Calculated properties

We ran GGA-PBE on TaTiAl6 (Cmmm) and found that its unit cell volume is 254.7 Å³ and its number of formula units Z is 2. When GeVSe3 (P21/m) is calculated with r²SCAN+rVV10, the unit cell volume is 216.9 Å³ and the number of formula units Z is 2. When Ba2BO3Cl (P-3m1) is calculated with r²SCAN, the volume of the unit cell (14 atoms) is 280.5 Å³ and the volume per atom is 20.04 Å³. We ran MACE-MPA-0 (machine-learned potential) on Ir7Ni2 (P-31m) and found that its cell volume V is 124.6 Å³ and its number of atoms in the cell is 9.